First-principles data

1. caesium lithium molybdate in R3: r²SCAN+U heat of formation -2.20 eV/atom
2. thallium hexachlorostannate in Fm-3m: r²SCAN+rVV10 (remark: without LO-TO splitting) highest optical phonon frequency at Γ 320 cm^-1
3. MgZn5O6 in P3m1, Cu substituting for Zn (site 4 of 5), sublattice concentration 1/15: vdW-DF-cx total spin moment per cell 1 μB, largest single-site spin moment (m_max) 0.549 μB
4. Y3Cu2AuIn3 in P-62m: r2SCAN meta-GGA volume per atom 21.8 A^3/atom